Computed values

compound, symmetry, theory, result
MnGeAs₂ (manganese germanium diarsenide), "I4̄2d, No. 122", DFT (PBEsol), volume of the unit cell (16 atoms) 358.4 Å³
Zr2I2BrCl, P1, r2SCAN+D3(BJ)-ATM, volume of the unit cell (12 atoms) 354.5 Å³
rock-salt yttrium nitride, "Fm3̄m, No. 225", DFT (PBEsol), volume of the unit cell 114.4 Å³; number of formula units Z 4; volume per atom 14.31 Å³
GeSi₂N₄, "P2₁/m, No. 11", PET-MAD-S 1.6 (machine-learned potential), volume of the unit cell 153.9 Å³; number of formula units Z 2
Li₂PtAl₂, "P3̄m1, No. 164", DFT (r2SCAN), volume of the unit cell (5 atoms) 90.45 Å³
Rh₃Co₄, "Imm2, No. 44", DFT (PBEsol), volume of the unit cell (14 atoms) 166.5 Å³
NiZnSi, Pmmm, DFT (r2SCAN), volume of the unit cell 41.45 Å³; number of formula units Z 1; volume per atom 13.82 Å³
PtBiSe, "P2₁3, No. 198", rSCAN, volume of the unit cell (12 atoms) 275.7 Å³
TbAuAl2, Cmcm, DFT (r2SCAN), volume of the unit cell (Z = 4) 309.4 Å³
Cs₂AgGaCl₆, "P3̄m1, No. 164", DFT (LDA), volume of the unit cell 263.2 Å³; number of atoms in the cell 10
SrPdTe, "I4₁md, No. 109", N12, volume of the unit cell (12 atoms) 317.1 Å³; volume per atom 26.43 Å³
Cs₂NaAlH₆, "Fm3̄m, No. 225", DFT (PBEsol), volume of the unit cell 606.4 Å³; number of formula units Z 4; volume per atom 15.16 Å³
Pb₂STe, "P3m1, No. 156", DFT (PBEsol), volume of the unit cell 119.2 Å³; number of atoms in the cell 4
InAl₃As₄, "P4̄3m, No. 215", GFN1-xTB (tight binding), volume of the unit cell 180.8 Å³; number of atoms in the cell 8; volume per atom 22.60 Å³
Hf₃TaS₆Se₂, "C2/m, No. 12", rVV10, volume of the unit cell (24 atoms) 544.0 Å³; volume per atom 22.67 Å³
SrIn2P2, R-3m, r2SCAN+D3(BJ)-ATM, volume of the unit cell (hexagonal axes) 391.5 Å³; number of formula units Z 3
δ′-niobium nitride, "P6₃/mmc, No. 194", r2SCAN+D3(BJ)+SOC, volume of the unit cell (4 atoms) 42.15 Å³
TiIn₂Ge, "P6₃/mmc, No. 194", DFT (r2SCAN), volume of the unit cell (8 atoms) 171.7 Å³
LN-type zinc metastannate, -, DFT (r2SCAN), "volume of the unit cell (hexagonal axes, Z = 6) 339.1 Å³"
defect stannite HgIn₂Te₄, -, optB88-vdW, volume of the unit cell 504.4 Å³; number of formula units Z 2
TaCl₅ (tantalum pentachloride), "C2/m, No. 12", DFT (r2SCAN), volume of the unit cell 2077 Å³; number of atoms in the cell 72; volume per atom 28.85 Å³
Zn₄SSe₃, "Pmc2₁, No. 26", DFT (r2SCAN), volume of the unit cell 350.7 Å³; number of formula units Z 2
In₄GaAs₃Sb₂, "R3m, No. 160", rev-vdW-DF2, volume of the unit cell (hexagonal axes) 918.0 Å³; number of formula units Z 3; volume per atom 30.60 Å³
Li₂AgAsS₄, "I4̄2m, No. 121", MACE-MPA-0+D3(BJ) (machine-learned potential), volume of the unit cell 322.5 Å³; number of formula units Z 2; volume per atom 20.15 Å³
Fe₂PtPd, "P4/mmm, No. 123", MACE-MPA-0 (machine-learned potential), volume of the unit cell 56.22 Å³; number of formula units Z 1
SiSe₂ (silicon diselenide), "P4̄m2, No. 115", r2SCAN+D3(BJ), volume of the unit cell (Z = 1) 74.14 Å³
LaOs₂Al₂B, "P4/mmm, No. 123", MACE-MPA-0 (machine-learned potential), volume of the unit cell (Z = 1) 101.5 Å³
IrCu₃Al₃, "R3m, No. 160", DFT (r2SCAN), "volume of the unit cell (hexagonal axes, 21 atoms) 285.3 Å³"
K₂MgAu₉, "P6̄m2, No. 187", DFT (r2SCAN), volume of the unit cell 257.2 Å³; number of formula units Z 1
Rh₂FeGa, "Fm3̄m, No. 225", DFT (r2SCAN), volume of the unit cell (Z = 4) 214.7 Å³; volume per atom 13.42 Å³
Sc₄NiAu₂Ga, "R3̄m, No. 166", r2SCAN+rVV10, volume of the unit cell (hexagonal axes) 435.9 Å³; number of atoms in the cell 24
Re₃S₃I₂Cl, "P1̄, No. 2", DFT (PBE), volume of the unit cell 688.1 Å³; number of formula units Z 2